When Ge₂SiS₄ (P2₁/c, monoclinic) is calculated with r²SCAN+rVV10, the silicon electric field gradient (Vzz) is -1.95 ×10²¹ V/m² and the Si quadrupolar asymmetry parameter ηQ is 0.70.
We ran r2SCAN on LaTiAlGe₂ (I-4m2, tetragonal) and found that its lanthanum electric field gradient (Vzz) is -3.80 ×10²¹ V/m², its La quadrupolar asymmetry parameter ηQ is 0.00, its absolute value of the nuclear quadrupole coupling constant of lanthanum is 18.9 MHz, its La NQR frequency ν_NQR (highest line) is 4.06 MHz, its titanium electric field gradient (Vzz) is -3.12 ×10²¹ V/m² and its Ti quadrupolar asymmetry parameter ηQ is 0.00.
When Cs₂GaTiI₆ (Immm, orthorhombic) is calculated with r²SCAN+U+rVV10, the cesium electric field gradient (Vzz) is -0.52 ×10²¹ V/m², the Cs quadrupolar asymmetry parameter ηQ is 0.52, the absolute value of the nuclear quadrupole coupling constant of cesium is 0.043 MHz, the Cs NQR frequency ν_NQR (highest line) is 0.009 MHz, the gallium electric field gradient (Vzz) is -0.25 ×10²¹ V/m² and the Ga quadrupolar asymmetry parameter ηQ is 0.18.
When Y₂FeNiC (P4/mmm, tetragonal) is calculated with r2SCAN, the yttrium electric field gradient (Vzz) is -17.8 ×10²¹ V/m², the Y quadrupolar asymmetry parameter ηQ is 0.13, the iron electric field gradient (Vzz) is -13.3 ×10²¹ V/m², the Fe quadrupolar asymmetry parameter ηQ is 0.00, the nickel electric field gradient (Vzz) is 0.51 ×10²¹ V/m² and the Ni quadrupolar asymmetry parameter ηQ is 0.00.
We ran r2SCAN on AcZnTaO₅ (C2/c, monoclinic) and found that its tantalum electric field gradient (Vzz) is 11.2 ×10²¹ V/m², its Ta quadrupolar asymmetry parameter ηQ is 0.22, its absolute value of the nuclear quadrupole coupling constant of tantalum is 861 MHz and its Ta NQR frequency ν_NQR (highest line) is 183 MHz.
We ran r2SCAN on RhCu4Zn5 (P4/mmm) and found that its rhodium electric field gradient (Vzz) is 2.23 ×10²¹ V/m² and its Rh quadrupolar asymmetry parameter ηQ is 0.00.
When Sc4SnSbO (Cmcm) is calculated with r2SCAN, the tin electric field gradient (Vzz) is -1.68 ×10²¹ V/m², the Sn quadrupolar asymmetry parameter ηQ is 0.18, the antimony electric field gradient (Vzz) is -0.99 ×10²¹ V/m², the Sb quadrupolar asymmetry parameter ηQ is 0.20, the absolute value of the nuclear quadrupole coupling constant of antimony is 13.0 MHz and the Sb NQR frequency ν_NQR (highest line) is 3.87 MHz.
When Ti₂NbRh (P4/mmm, tetragonal) is calculated with r2SCAN, the titanium electric field gradient (Vzz) is 0.46 ×10²¹ V/m², the Ti quadrupolar asymmetry parameter ηQ is 0.00, the absolute value of the nuclear quadrupole coupling constant of titanium is 2.75 MHz, the Ti NQR frequency ν_NQR (highest line) is 0.588 MHz, the niobium electric field gradient (Vzz) is 6.58 ×10²¹ V/m² and the Nb quadrupolar asymmetry parameter ηQ is 0.00.
We ran r2SCAN on Ti₂TeS₂ (P2₁/m, monoclinic) and found that its tellurium electric field gradient (Vzz) is 7.77 ×10²¹ V/m² and its Te quadrupolar asymmetry parameter ηQ is 0.62.
When V₂Ru₃Rh₃ (Pmmm, orthorhombic) is calculated with r2SCAN, the vanadium electric field gradient (Vzz) is 0.42 ×10²¹ V/m², the V quadrupolar asymmetry parameter ηQ is 0.93, the absolute value of the nuclear quadrupole coupling constant of vanadium is 0.527 MHz and the V NQR frequency ν_NQR (highest line) is 0.103 MHz.
We ran r²SCAN+U on CaMn4O8 (P-1) and found that its calcium electric field gradient (Vzz) is -4.88 ×10²¹ V/m², its Ca quadrupolar asymmetry parameter ηQ is 0.30, its absolute value of the nuclear quadrupole coupling constant of calcium is 4.81 MHz and its Ca NQR frequency ν_NQR (highest line) is 1.02 MHz.
We ran r2SCAN on Cu₆Zn (R-3, rhombohedral) and found that its copper electric field gradient (Vzz) is 0.83 ×10²¹ V/m², its Cu quadrupolar asymmetry parameter ηQ is 0.53, its absolute value of the nuclear quadrupole coupling constant of copper is 4.39 MHz, its Cu NQR frequency ν_NQR (highest line) is 2.30 MHz, its zinc electric field gradient (Vzz) is 0.93 ×10²¹ V/m² and its Zn quadrupolar asymmetry parameter ηQ is 0.00.